Computed values

With r2SCAN+rVV10, we obtain for Ag1 Cu1 In2 Te4 (No. 121) an energy separation between the two highest valence bands of 0.00 eV.
With r2SCAN+rVV10, we obtain for C12H14N2O7S (No. 2) an energy separation between the two highest valence bands of 0.57 eV.